Calculated properties

Calculations on HgMn2S3 (space group P3m1) with r2SCAN meta-GGA yield a cell volume of 275.4 Å³, a number of atoms in the cell of 12 and a volume per atom of 22.95 Å³.

Calculations on CuGeBi (space group No. 216) with r2SCAN meta-GGA yield a cell volume of 259.8 Å³ and a number of formula units Z of 4.

Calculations on PdPt2Co3O6 (space group No. 12) with GGA-PBEsol yield a cell volume (Z = 2) of 242.0 Å³.

Calculations on ScGaN2 (space group No. 156) with GGA-PBEsol yield a cell volume of 51.14 Å³ and a number of formula units Z of 1.